First-principles data

When Li2In2SiS6 (Cc) (absolute temperature 300 K) is calculated with r2SCAN, the κph is 2.1 W/m-K, the monoisotopic lattice thermal conductivity is 2.1 W/m-K, the lattice thermal conductivity of a polycrystal with 100 nm grains is 1.3 W/m-K, the lattice thermal diffusivity (D_lat) is 1.3 mm²/s, the volumetric heat capacity at constant volume is 1.62 MJ/(m³ K) and the mode-heat-capacity-weighted average anharmonic linewidth as a percentage of frequency is 2.4.
We ran r²SCAN+U on Bi3CoO7 (Ama2) (absolute temperature 600 K) and found that its κph is 1.4 W/m-K, its monoisotopic lattice thermal conductivity is 1.4 W/m-K, its lattice thermal conductivity of a polycrystal with 100 nm grains is 1.3 W/m-K, its lattice thermal diffusivity (D_lat) is 0.46 mm²/s, its volumetric heat capacity at constant volume is 2.97 MJ/(m³ K) and its mode-heat-capacity-weighted average anharmonic linewidth as a percentage of frequency is 7.6.
We ran r²SCAN+U on V2MoF8 (C2/m) (absolute temperature 300 K) and found that its a-axis phonon thermal conductivity κph is 5.3 W/m-K, its lattice thermal conductivity along the b axis is 6.9 W/m-K and its c-axis lattice thermal conductivity is 4.8 W/m-K.
We ran r²SCAN+U on BaCo2Si2O7 (C2/c) (absolute temperature 300 K) and found that its a-axis phonon thermal conductivity κph is 1.3 W/m-K, its lattice thermal conductivity along the b axis is 1.8 W/m-K and its c-axis lattice thermal conductivity is 2.0 W/m-K.
When Ruddlesden-Popper Ba2SnO4 (absolute temperature 300 K) is calculated with r2SCAN, the κph is 6.1 W/m-K, the monoisotopic lattice thermal conductivity is 6.1 W/m-K, the lattice thermal conductivity of a polycrystal with 100 nm grains is 3.9 W/m-K, the lattice thermal diffusivity (D_lat) is 2.9 mm²/s, the volumetric heat capacity at constant volume is 2.14 MJ/(m³ K) and the mode-heat-capacity-weighted average anharmonic linewidth as a percentage of frequency is 2.3.
We ran r2SCAN on huntite-type GdAl3(BO3)4 (absolute temperature 600 K) and found that its a-axis phonon thermal conductivity κph is 5.3 W/m-K, its lattice thermal conductivity along the b axis is 5.3 W/m-K and its c-axis lattice thermal conductivity is 5.1 W/m-K.
We ran r²SCAN+rVV10 on Ba2SrBi2 (Cmc2_1) (absolute temperature 600 K) and found that its κph is 0.34 W/m-K, its monoisotopic lattice thermal conductivity is 0.34 W/m-K, its lattice thermal conductivity of a polycrystal with 100 nm grains is 0.30 W/m-K, its lattice thermal diffusivity (D_lat) is 0.37 mm²/s, its volumetric heat capacity at constant volume is 0.91 MJ/(m³ K) and its mode-heat-capacity-weighted average anharmonic linewidth as a percentage of frequency is 7.2.
We ran r²SCAN+rVV10 on ZnGaAlTeSe3 (P1) (absolute temperature 300 K) and found that its κph is 7.8 W/m-K, its monoisotopic lattice thermal conductivity is 8.0 W/m-K, its lattice thermal conductivity of a polycrystal with 100 nm grains is 3.9 W/m-K, its lattice thermal diffusivity (D_lat) is 5.1 mm²/s, its volumetric heat capacity at constant volume is 1.52 MJ/(m³ K) and its mode-heat-capacity-weighted average anharmonic linewidth as a percentage of frequency is 0.74.
When HfV2O6 (C2/m) (absolute temperature 300 K) is calculated with r²SCAN+U, the a-axis phonon thermal conductivity κph is 5.4 W/m-K, the lattice thermal conductivity along the b axis is 8.9 W/m-K and the c-axis lattice thermal conductivity is 7.2 W/m-K.
We ran r2SCAN on NaHoS2 (R-3m) (absolute temperature 300 K) and found that its κph is 4.3 W/m-K, its monoisotopic lattice thermal conductivity is 4.3 W/m-K, its lattice thermal conductivity of a polycrystal with 100 nm grains is 3.1 W/m-K, its lattice thermal diffusivity (D_lat) is 2.5 mm²/s, its volumetric heat capacity at constant volume is 1.73 MJ/(m³ K) and its mode-heat-capacity-weighted average anharmonic linewidth as a percentage of frequency is 2.0.
We ran r²SCAN+rVV10 on TlAcI (R-3m) (absolute temperature 600 K) and found that its κph is 0.95 W/m-K, its monoisotopic lattice thermal conductivity is 0.95 W/m-K, its lattice thermal conductivity of a polycrystal with 100 nm grains is 0.77 W/m-K, its lattice thermal diffusivity (D_lat) is 0.91 mm²/s, its volumetric heat capacity at constant volume is 1.04 MJ/(m³ K) and its mode-heat-capacity-weighted average anharmonic linewidth as a percentage of frequency is 2.8.
We ran r²SCAN+U on TiVO3 (R3c) (absolute temperature 300 K) and found that its a-axis phonon thermal conductivity κph is 14 W/m-K, its lattice thermal conductivity along the b axis is 14 W/m-K and its c-axis lattice thermal conductivity is 17 W/m-K.
We ran r2SCAN on Ba2Cd(BO3)2 (C2/m) (absolute temperature 600 K) and found that its κph is 1.3 W/m-K, its monoisotopic lattice thermal conductivity is 1.4 W/m-K, its lattice thermal conductivity of a polycrystal with 100 nm grains is 1.2 W/m-K, its lattice thermal diffusivity (D_lat) is 0.50 mm²/s, its volumetric heat capacity at constant volume is 2.67 MJ/(m³ K) and its mode-heat-capacity-weighted average anharmonic linewidth as a percentage of frequency is 7.5.
We ran r2SCAN on defect stannite ZnGa2Se4 (absolute temperature 600 K) and found that its κph is 4.4 W/m-K, its monoisotopic lattice thermal conductivity is 4.5 W/m-K, its lattice thermal conductivity of a polycrystal with 100 nm grains is 2.9 W/m-K, its lattice thermal diffusivity (D_lat) is 2.6 mm²/s, its volumetric heat capacity at constant volume is 1.70 MJ/(m³ K) and its mode-heat-capacity-weighted average anharmonic linewidth as a percentage of frequency is 1.8.
We ran r²SCAN+rVV10 on AuAlSe2 (Ibam) (absolute temperature 300 K) and found that its a-axis phonon thermal conductivity κph is 3.9 W/m-K, its lattice thermal conductivity along the b axis is 1.2 W/m-K and its c-axis lattice thermal conductivity is 6.4 W/m-K.
We ran r2SCAN on Ca2Al2O5 (Fmmm) (at 600 K) and found that its κph is 3.2 W/m-K, its monoisotopic lattice thermal conductivity is 3.2 W/m-K, its lattice thermal conductivity of a polycrystal with 100 nm grains is 2.8 W/m-K, its lattice thermal diffusivity (D_lat) is 0.96 mm²/s, its volumetric heat capacity at constant volume is 3.32 MJ/(m³ K) and its mode-heat-capacity-weighted average anharmonic linewidth as a percentage of frequency is 7.4.